According to DFT (r2SCAN), hexagonal ZrPtAl [#190] has an electron phonon coupling lambda of 0.83, a three lowest branches share of lambda of 20 %, a superconducting temperature of 6.0 K, a superconducting temperature anisotropic of 7.0 K, a superconducting temperature by McMillan's formula of 6.5 K and a superconducting temperature by Allen and Dynes formula of 6.8 K.

According to DFT (r2SCAN), cubic Au3TiTe4 [#215] has an electron phonon coupling lambda of 0.75, a three lowest branches share of lambda of 22 %, a superconducting temperature of 2.0 K, a superconducting temperature anisotropic of 2.1 K, a superconducting temperature by McMillan's formula of 2.3 K and a superconducting temperature by Allen and Dynes formula of 2.4 K.